DFT results

Q: What does DFT-r2SCAN give for Y6SbAs3P2 (space group C2/m)?
A: The L* (CIELAB colour) is 66, the colour parameter a* is 1, the b* coordinate in CIELAB colour space is 0.00 and the chroma in the CIE L*a*b* colour space is 1.

Q: What does DFT-r2SCAN give for DySCl (space group P21/c) (300 K)?
A: The third-order force as a percentage of the second-order force for classical thermal displacements is 17, the % of heat-carrying phonon scattering from 4ph processes is 10 and the coherence contribution to lattice thermal conductivity in percent is 7.

Q: What does DFT-r2SCAN give for NbV2Ga2 (space group P4/mbm)?
A: The size of the V NMR quadrupolar coupling CQ is 2.70 MHz, the highest-frequency V NQR line is 0.528 MHz, the EFG tensor eigenvalue Vzz for Ga is 4.58 ×10²¹ V/m², the EFG asymmetry parameter η at the Ga site is 0.93, the size of the Ga NMR quadrupolar coupling CQ is 18.9 MHz and the highest-frequency Ga NQR line is 10.8 MHz.

Task: estimate the r2SCAN+rVV10 result for CsRb2ZnCl5 (space group I4/mcm).
Answer: electron eff. mass (ab plane) 0.49 m_e and electron effective mass along the c axis 0.44 m_e

Task: estimate the DFT-r2SCAN result for DyNi2B2C (space group I4/mmm).
Answer: density of states at the Fermi level 0.53 per eV per atom

Task: estimate the MS1 result for a Pb-for-Mo substitution (Pb_Mo) (site 2 of 2) in Zn3Mo2O9 (space group P21/m) (1-in-4 replacement) (remark: doubtful: it includes the strain energy of another functional's geometry).
Answer: substitution energy E_sub 8.86 eV

Task: estimate the r2SCAN+rVV10 result for tetragonal Pt2Si(112) grown on tetragonal AlInP2(112) [zincblende (110)] (remark: this method failed a lab check: work of separation).
Answer: ideal work of separation 1.91 J m-2

Q: What does r2SCAN + SOC give for Na2PbRh2O6 (space group C2/m)?
A: The VB spin splitting is 0.00 meV, the linear-in-k valence-band spin-splitting parameter is 0.00 eV Å, the spin splitting ΔCB is 0.00 meV and the conduction band spin splitting parameter αc is 0.00 eV Å.

Task: estimate the DFT-r2SCAN result for ScZn2Ga (space group Cmc21).
Answer: volumetric mass density 6.03 g/cm3, formation energy with respect to competing phases 77 meV atom⁻¹, atomization energy per atom 2.85 eV atom⁻¹ and DOS at the Fermi level 0.32 per eV per atom

Task: estimate the rVV10 result for FeTeBr (space group R3m) (remark: not the ground state).
Answer: ΔHf -0.23 eV atom⁻¹

Task: estimate the DFT-HSE06 result for LiMgAlH6 (space group P321).
Answer: net spin moment 0.00 μB per atom

Q: What does MS2 give for SrZrN2 (space group R-3m)?
A: The calculated electronic band gap is 0.45 eV.

Q: What does r2SCAN with HSE06 band edges give for Cl on O's site in delafossite LaCuO2 (space group R-3m) (in the growth that favours it most)?
A: The midgap formation energy is 2.21 eV.

Task: estimate the DFT-r2SCAN result for Mn2Co4GeAs (space group P4/mmm).
Answer: maximum on-site magnetic moment 3.32 μB, saturation magnetization 1.38 T, magnitude of the spin polarisation P at the Fermi energy 100 % and lowest energy among non-FM spin configurations, referenced to FM 196 meV per magnetic atom

Task: estimate the HSEsol result for ordered W0.5Mo0.5O2 (space group P21).
Answer: net spin moment 0.00 μB per atom

Q: What does r2SCAN+U give for Li4Cr2Si3O10 (space group C2/c)?
A: The net spin moment is 0.00 μB per atom.

Task: estimate the DFT-r2SCAN result for ScNbNi2Sn2 (space group R3m).
Answer: energy separation ΔE to the next valence band 0.00 eV

Q: What does r2SCAN, quasi-harmonic to first order give for Cr2AlC MAX phase (space group P63/mmc)?
A: The αV/3 at room temperature (r2SCAN) is 9.3 ppm/K, the linear thermal expansivity α averaged from 300 K to 1000 K using the r2SCAN meta-GGA is 11.11 ppm/K, the average Grüneisen parameter at room temperature (r2SCAN) is 1.51 and the r2SCAN thermal pressure coefficient at room temperature is 4.36 MPa/K.
In experiments on Cr2AlC (P63/mmc), the linear thermal expansion coefficient is 12.8 10⁻⁶/K (211 MAX phase, polycrystal, dilatometry).

Task: estimate the DFT-HSE06 result for Sr2Fe(CN)2 (space group Ibam).
Answer: calculated minimum direct band gap 1.61 eV and calculated band gap including spin-orbit coupling 1.46 eV

Task: estimate the DFT-r2SCAN result for YNbGa (space group P4/nmm).
Answer: atomic volume 21.9 Å^3/atom

Q: What does DFT-r2SCAN give for TiCuSi (space group I4/mmm)?
A: The net spin moment is 0.00 μB per atom.

Task: estimate the G0W0 from r2SCAN result for BiAsSe3 (space group R3m).
Answer: calculated electronic energy gap Eg in the G0W0 approximation 0.53 eV

Q: What does DFT (LDA) give for Cu2Ag (space group Fd-3m)?
A: The frequency of the lowest Γ-point optical mode (negative values denote imaginary frequencies) is 87.08 cm⁻¹.

Q: What does DFT-r2SCAN give for NaErO2 (space group R-3m) (600 K)?
A: The phonon frequency below which 50% of the heat is carried is 84 cm⁻¹ and the phonon frequency below which 90% of the heat is carried is 181 cm⁻¹.